First-principles data

Compound & Symmetry & Functional & Bulk modulus B0 [GPa] \\
\hline
HgZn7Se4S4 & #111 & r2SCAN meta-GGA & 69 \\
Sr2CrOsO6 & C2/m & r2SCAN+U & 150 \\